Simulation summary

rock-salt stannous sulfide
functional: PBE
cell volume V (8 atoms): 198.6 Å³

ScTi₂PtN [I4/mcm]
functional: LDA
volume of the unit cell (20 atoms): 275.4 Å³
volume per atom: 13.77 Å³

PtWSe₃ [P312]
functional: r²SCAN+rVV10
unit cell volume (60 atoms): 1238 Å³

TaCu [Cmcm]
functional: MACE-MPA-0 (machine-learned potential)
remark: doubtful: it relaxed to a cell whose proportions differ from the given one's by over 8%
volume of the conventional unit cell (Z = 4): 120.9 Å³
volume per atom: 15.12 Å³